Simulation summary

DFT (PBE) run on InGa2SbAs2 [P3m1] finished: cell volume V = 166.6 Å³, number of formula units Z = 1, volume per atom = 27.76 Å³
hybrid DFT (HSE06) run on NaLi2Rh3Se6 [R-3] finished: cell volume V (hexagonal axes, 36 atoms) = 678.4 Å³
DFT (r2SCAN) run on cubic cesium lead chloride [Pm-3m] finished: cell volume V (Z = 1) = 182.7 Å³
DFT (PBE) run on BaCu2TiS4 [Ama2] finished: cell volume V = 721.0 Å³, number of atoms in the cell = 32
DFT-LDA run on Pb2Si3C3Sn2 [R3m] finished: cell volume V (hexagonal axes) = 530.6 Å³, number of atoms in the cell = 30
DFT-LDA run on MgAl2SnO6 [P-3m1] (remark: doubtful: it relaxed to a cell whose proportions differ from the given one's by over 8%) finished: cell volume V (Z = 1) = 106.6 Å³, volume per atom = 10.66 Å³
DFT (r2SCAN) run on Mg2SnSe3 [P-3m1] finished: cell volume V (Z = 1) = 137.6 Å³
DFT (r2SCAN) run on InCrGaF6 [C2] finished: cell volume V (18 atoms) = 298.4 Å³
TM run on PdSe5 [C2/m] (remark: doubtful: it relaxed to a cell whose proportions differ from the given one's by over 8%) finished: cell volume V (Z = 2) = 268.5 Å³
DFT (PBE) run on InBTeF4 [F-43m] finished: cell volume V = 457.1 Å³, number of atoms in the cell = 28
DFT (PBEsol) run on Li2BiNbSe6 [P4/m] finished: cell volume V (Z = 1) = 253.5 Å³
DFT (PBEsol) run on TiNb2Sb [P42/mmc] finished: cell volume V = 141.6 Å³, number of atoms in the cell = 8